- In0.75Al0.25As0.875Sb0.125/Al0.75In0.25Sb heterojunction, pseudomorphic on Al0.75In0.25Sb(110): HSE06+SOC conduction band offset (Al0.75In0.25Sb relative to In0.75Al0.25As0.875Sb0.125) 1.45 eV, valence band offset (In0.75Al0.25As0.875Sb0.125 relative to Al0.75In0.25Sb) -0.122 eV, theoretical band gap of In₀.₇₅Al₀.₂₅As₀.₈₇₅Sb₀.₁₂₅ 0.0853 eV, theoretical band gap of Al0.75In0.25Sb 1.41 eV
- GaAs/In₀.₃₁₂₅Ga₀.₆₈₇₅As₀.₈₁₂₅P₀.₁₈₇₅ heterojunction, pseudomorphic on GaAs(001): HSE06+SOC conduction band offset (In₀.₃₁₂₅Ga₀.₆₈₇₅As₀.₈₁₂₅P₀.₁₈₇₅ relative to GaAs) -0.175 eV, valence band offset (GaAs relative to In₀.₃₁₂₅Ga₀.₆₈₇₅As₀.₈₁₂₅P₀.₁₈₇₅) -0.038 eV, theoretical band gap of GaAs 1.304 eV, theoretical band gap of In₀.₃₁₂₅Ga₀.₆₈₇₅As₀.₈₁₂₅P₀.₁₈₇₅ 1.092 eV
- Ge₀.₄₃₇₅Si₀.₅₆₂₅/Sn₀.₀₉₃₇₅Si₀.₉₀₆₂₅ heterojunction, pseudomorphic on Si₀.₅Ge₀.₅(001): HSE06+SOC conduction band offset (Sn0.09375Si0.90625 relative to Ge0.4375Si0.5625) -0.197 eV, valence band offset (Ge0.4375Si0.5625 relative to Sn0.09375Si0.90625) 0.081 eV, theoretical band gap of Ge0.4375Si0.5625 0.955 eV, theoretical band gap of Sn0.09375Si0.90625 0.839 eV
- AlSb₀.₆₈₇₅As₀.₃₁₂₅/Al₀.₀₆₂₅In₀.₉₃₇₅As heterojunction, pseudomorphic on InAs₀.₅P₀.₅(001): HSE06+SOC conduction band offset (Al0.0625In0.9375As relative to AlSb0.6875As0.3125) -1.131 eV, valence band offset (AlSb0.6875As0.3125 relative to Al0.0625In0.9375As) 0.091 eV, theoretical band gap of AlSb0.6875As0.3125 1.490 eV, theoretical band gap of Al0.0625In0.9375As 0.449 eV
- In₀.₁₈₇₅Al₀.₆₂₅Ga₀.₁₈₇₅As/InP heterojunction, pseudomorphic on InP(001): HSE06+SOC conduction band offset (InP relative to In₀.₁₈₇₅Al₀.₆₂₅Ga₀.₁₈₇₅As) -0.415 eV, valence band offset (In₀.₁₈₇₅Al₀.₆₂₅Ga₀.₁₈₇₅As relative to InP) 0.213 eV, theoretical band gap of In₀.₁₈₇₅Al₀.₆₂₅Ga₀.₁₈₇₅As 1.586 eV, theoretical band gap of InP 1.384 eV
- β-Ga1.75In0.25O3/β-Al0.25In0.5Ga1.25O3 heterojunction, pseudomorphic on β-Ga1.75In0.25O3(001): a dielectric-dependent hybrid+SOC conduction band offset (β-Al0.25In0.5Ga1.25O3 relative to β-Ga1.75In0.25O3) 0.027 eV, theoretical band gap of β-Ga1.75In0.25O3 4.739 eV, theoretical band gap of β-Al₀.₂₅In₀.₅Ga₁.₂₅O₃ 4.629 eV
- InAs/In₀.₈₁₂₅Al₀.₁₈₇₅P₀.₆₂₅Sb₀.₃₇₅ heterojunction, pseudomorphic on GaSb(001): HSE06+SOC conduction band offset (In₀.₈₁₂₅Al₀.₁₈₇₅P₀.₆₂₅Sb₀.₃₇₅ relative to InAs) 0.670 eV, valence band offset (InAs relative to In₀.₈₁₂₅Al₀.₁₈₇₅P₀.₆₂₅Sb₀.₃₇₅) -0.121 eV, theoretical band gap of InAs 0.263 eV, theoretical band gap of In₀.₈₁₂₅Al₀.₁₈₇₅P₀.₆₂₅Sb₀.₃₇₅ 0.811 eV
- InSb₀.₁₂₅As₀.₈₇₅/InSb₀.₅As₀.₅ heterojunction, pseudomorphic on InAs(001): HSE06+SOC conduction band offset (InSb0.5As0.5 relative to InSb0.125As0.875) 0.288 eV, valence band offset (InSb0.125As0.875 relative to InSb0.5As0.5) -0.350 eV, theoretical band gap of InSb0.125As0.875 0.136 eV, theoretical band gap of InSb0.5As0.5 0.074 eV
- LaScO3/SrZr0.5Ti0.5O3 on LaScO3(001): a dielectric-dependent hybrid+SOC (remark: this method failed a lab check: barrier for electrons) conduction band offset (SrZr₀.₅Ti₀.₅O₃ relative to LaScO₃) -1.750 eV
- β-Ga0.5Al1.5O3/β-AlGaO3 heterojunction, pseudomorphic on β-Ga0.5Al1.5O3(2̄01): a dielectric-dependent hybrid+SOC conduction band offset (β-AlGaO3 relative to β-Ga0.5Al1.5O3) -0.414 eV, theoretical band gap of β-Ga0.5Al1.5O3 7.043 eV, theoretical band gap of β-AlGaO₃ 6.459 eV
- Ge/Ge₀.₈₄₃₇₅Si₀.₁₅₆₂₅ heterojunction, pseudomorphic on Si₀.₇₅Ge₀.₂₅(001): HSE06+SOC conduction band offset (Ge0.84375Si0.15625 relative to Ge) -0.0791 eV, valence band offset (Ge relative to Ge0.84375Si0.15625) 0.169 eV, theoretical band gap of Ge 0.583 eV, theoretical band gap of Ge0.84375Si0.15625 0.673 eV
- Pb₀.₅Ba₀.₅TiO₃/BaTiO₃ heterojunction, pseudomorphic on NdScO₃(001): a dielectric-dependent hybrid+SOC (remark: this method failed a lab check: barrier for electrons) conduction band offset (BaTiO3 relative to Pb0.5Ba0.5TiO3) -0.017 eV